DFT results

[rev-vdW-DF2] WMoO6 (Pmc21): conventional cell volume = 203.7 Å³, number of formula units Z = 2
[r2SCAN meta-GGA] Mg3Ga2O4 (C2/m): conventional cell volume (Z = 8) = 810.7 Å³
[r2SCAN meta-GGA] Co3Ni2Cu (P4/mmm): conventional cell volume (Z = 1) = 64.62 Å³, volume per atom = 10.77 Å³
[r²SCAN+rVV10] Ga5AlSb5As (Pmm2): conventional cell volume (12 atoms) = 329.9 Å³
[GGA-PBEsol] Y2Ni2Cd (P4/mbm): conventional cell volume = 191.6 Å³, number of atoms in the cell = 10
[GGA-PBEsol] CoCu (Imma): conventional cell volume (Z = 8) = 174.0 Å³
[HSE06 hybrid DFT] Bi2HfO4F2 (I4/mmm): conventional cell volume (Z = 2) = 237.1 Å³
[MS2] AlB2-type NbB2: conventional cell volume = 27.42 Å³, number of atoms in the cell = 3